| Formula | Symmetry | Theory | Density of states within about 0.4 eV of the Fermi level [states/eV per atom] | Spin polarisation near the Fermi level [%] | Highest zone-centre vibration of the computed cell [cm⁻¹] | Largest spin moment on one atom [μB] |
|---|---|---|---|---|---|---|
| manganese carbide (Mn₂C) | Pnnm | PBEsol | 1.154 | 33.16 | 734.7 | 1.377 |